First-principles data

formula & symmetry & functional & unit-cell volume [Å³] & number of formula units Z \\
\hline
Ca2NiO3F & P4/nmm & PET-OMat-S (machine-learned potential) & 173.9 & 2 \\